Simulation summary

[DFT-r2SCAN] sulvanite Cu3NbTe4: density = 6.22 g/cm³, energy above competing phases = -101 meV/atom, cohesive energy = 3.76 eV/atom